HSE06 hybrid DFT predicts that barium rhodium oxide (Ba₄Rh₃O₁₀) (space group P2₁/c, No. 14) has a theoretical band gap of 0.98 eV.

r2SCAN meta-GGA predicts that the Nb-Ru-Cu compound Nb₆Ru₅Cu (space group Immm, No. 71) has an interband ε_2 at 0.5 eV of 143, an interband ε_2 at 0.75 eV of 61, an interband ε_2 at 1 eV of 38, an interband ε_2 at 1.25 eV of 33, an interband ε_2 at 1.5 eV of 32 and an interband ε_2 at 2 eV of 30.

r2SCAN meta-GGA gives the Mg-In-Al compound Mg₅InAl (space group C2/c, No. 15) a formation energy from the elements of 0.02 eV per atom.

HSE06 hybrid DFT gives Ge₂HgMgP₄ (space group I4̄, No. 82) a theoretical band gap of 1.89 eV.

r²SCAN+rVV10 gives C₃H₅LiO₄ (space group P2₁/c, No. 14) a rigidity modulus of 8.4 GPa, a Young's modulus E of 21.9 GPa, a Poisson coefficient of 0.31, a density of 1.58 g/cm³, a bulk modulus under hydrostatic loading of 11.8 GPa and a universal elastic anisotropy (A_U) of 4.4.

r²SCAN+U shifted to the HSE06 gap predicts that zinc nickel oxide (ZnNi₂O₄) (space group Cm, No. 8) has a RI (long-wavelength limit) of 2.82, an ion-clamped dielectric constant of 7.93, a refractive index n (λ = 589 nm) of 3.20, a double refraction at long wavelengths of 0.175, a Δn(589 nm) of 0.425 and an E_onset (direct absorption, α = 1/μm) of 1.59 eV.

r2SCAN meta-GGA gives 3R-AgGaO₂ a low-frequency dielectric constant of 10.6.

r2SCAN meta-GGA gives V2CoIr5 (space group Pbam) a magnitude of the spin contribution to the cobalt magnetic moment in the presence of SOC of 1.29 μ_B.

r²SCAN+rVV10 gives C₁₁H₉N₃O₂ (space group P2₁, No. 4) an effective mass of electrons of 17.00 mₑ.

HSE06 hybrid DFT predicts that sodium titanium fluoride (Na₃TiF₆) (space group P2₁/c, No. 14) has a theoretical E_g (direct) of 3.36 eV.

r²SCAN+rVV10 with HSE06 band edges predicts that Ti₃SiC₂ (0001) on top of AlAs (111)A (remark: this method failed a lab check: a barrier's change between two metals on one substrate) has an n-type Schottky barrier height of 0.816 eV and a p-type Schottky barrier height of 1.16 eV.

r²SCAN+rVV10 gives amorphous SbTe₃ (remark: a learned potential made the glass) a harmonic specific heat at 500 K of 0.196 J/(g K) and a harmonic specific heat at 600 K of 0.197 J/(g K).